At the PBE0@PBE level, InGa3Al2N6 (P3m1) (+2.25% biaxial strain in the (0001) plane) shows a calculated direct band gap of 2.859 eV.

According to DFT-LDA, Se3Cl2 (P21/c) (+2.4% uniaxial strain along [100]) has a calculated direct band gap of 1.584 eV.